Simulation summary

HSE run on Cu₃AsSeS₃ in Cm finished: unit-cell volume = 307.4 Å³, number of atoms in the cell = 16, volume per atom = 19.21 Å³
DFT-LDA run on ZrInSi₂ in P4/mmm finished: cell volume (4 atoms) = 69.97 Å³
PET-MAD-S 1.6 (machine-learned potential) run on KBiHf₂O₆ in Fm-3m finished: cell volume V = 552.1 Å³, number of formula units Z = 4
SevenNet-0 (machine-learned potential) run on Ba2PbSnO6 in P4/mmm finished: volume of the conventional unit cell (10 atoms) = 156.2 Å³
PET-MAD-S 1.6 (machine-learned potential) run on GeSi5C6 in P-4m2 finished: unit cell volume = 127.3 Å³, number of atoms in the cell = 12, volume per atom = 10.60 Å³
optB86b-vdW run on Sn₂SeS in Cm finished: volume of the unit cell = 206.2 Å³, number of formula units Z = 2
r²SCAN run on Ti3AlB2 in Pmmm finished: cell volume (12 atoms) = 149.2 Å³
r²SCAN run on Mg6CoSn2 in P-62m finished: conventional cell volume = 187.7 Å³, number of atoms in the cell = 9
optB86b-vdW run on V₂MoRu in Fm-3m finished: unit-cell volume = 219.4 Å³, number of formula units Z = 4, volume per atom = 13.71 Å³
PET-OMat-S (machine-learned potential) run on WO3 in P21/c finished: unit-cell volume = 229.6 Å³, number of atoms in the cell = 16, volume per atom = 14.35 Å³
r2SCAN+D3(BJ) run on Cd₃Zn₃S₂Te₄ in Cm finished: volume of the conventional unit cell (Z = 2) = 671.1 Å³
r2SCAN+D3(BJ) run on HgTlBiSnBr₄ in Cm finished: unit cell volume (Z = 2) = 565.3 Å³
GGA-PBEsol run on AlGeS₂ in R-3m finished: volume of the conventional unit cell (hexagonal axes, Z = 3) = 232.8 Å³
GGA-PBE run on L10 PtFe in P4/mmm finished: conventional cell volume (Z = 1) = 27.98 Å³
GGA-PBE run on Al₃GaO₆ in R3 finished: unit cell volume (hexagonal axes) = 271.5 Å³, number of formula units Z = 3, volume per atom = 9.049 Å³
PET-OMat-S (machine-learned potential) run on PrTlTe₂ in R-3m finished: unit-cell volume (hexagonal axes, 12 atoms) = 451.1 Å³